First-principles data

Q: What does r2SCAN shifted to the HSE06 gap + spin-orbit coupling give for Sn2TeAt2 in R-3m?
A: The calculated excess of the optical onset over the energy gap is 0.31 eV, the photon energy at which the direct absorption coefficient reaches 10 μm⁻¹ is 1.39 eV, the direct optical absorption coefficient α at λ = 589 nm is 60 per μm and the theoretical maximum power conversion efficiency of a 0.5 μm thick solar cell from direct absorption is 14.1 %.

Task: estimate the r2SCAN result for Tl2SrCu2F7 in I4/mmm.
Answer: Js 0.064 T and spin polarization ratio at the Fermi level -100 %

Task: estimate the r2SCAN result for Y2Ni4ZnSi3 in P-4m2.
Answer: 3p orbital population per Si atom (occupied states) 3.2 and EF-referenced center of mass of the occupied Si 3p partial DOS -3.40 eV

Task: estimate the r2SCAN result for C40 chromium disilicide in P6222.
Answer: calculated minimum direct band gap 0.79 eV
Experimentally, it has a smallest direct gap of 0.67 eV (optical absorption).

Q: What does HSE06 give for C17H18ClNO in P-1?
A: The calculated bandgap is 4.17 eV.

Q: What does r2SCAN give for Bi3InMo2O12 in C2/c?
A: The rms displacement of Bi along the a axis at 298 K is 0.085 Å, the rms displacement of Bi along the b axis at 298 K is 0.088 Å, the r.m.s. amplitude of thermal vibration of Bi along the c-axis at T = 298 K is 0.087 Å, the rms displacement of In along the a axis at 298 K is 0.080 Å, the rms displacement of In along the b axis at 298 K is 0.088 Å and the r.m.s. amplitude of thermal vibration of In along the c-axis at T = 298 K is 0.069 Å.

Task: estimate the PET-MAD-S 1.6 (machine-learned potential) result for neutral V_Ga (9-fold site) in SrPt6Ga4 in P-6m2 (vs. pure elements, 33 atoms/cell).
Answer: E_f 2.17 eV

Task: estimate the r2SCAN shifted to the HSE06 gap result for Na2Ni2NpS4 in C2/m.
Answer: calculated excess of the optical onset over the energy gap 0.17 eV, photon energy at which the direct absorption coefficient reaches 10 μm⁻¹ 2.06 eV and theoretical maximum power conversion efficiency of a 0.5 μm thick solar cell from direct absorption 21.6 %

Task: estimate the HSE06 + spin-orbit coupling result for electrons in the conduction band of BaMgBiF in P4/nmm.
Answer: Seebeck coefficient S at T = 600 K and doping concentration 1e+18 cm⁻³ -474 uV/K, Seebeck coefficient S at T = 600 K and doping concentration 1e+19 cm⁻³ -281 uV/K, Seebeck coefficient S at T = 600 K and doping concentration 1e+20 cm⁻³ -124 uV/K and Seebeck coefficient S at T = 600 K and doping concentration 1e+21 cm⁻³ -68 uV/K

Task: estimate the r2SCAN+U result for Ag2PbFeF8 in P2/m.
Answer: E_form -2.02 eV per atom

Task: estimate the HSE06 result for a (010)-oriented surface of Rb2PdO2 in Immm (9.2 Å thick film).
Answer: mean NN distance 2.361 Å, geometric slab thickness excluding atomic radii 8.380 Å and shortest interatomic distance 2.022 Å

Q: What does PBEsol give for CsBa2SnS4Cl in P21/c?
A: The E_form is -1.61 eV per atom.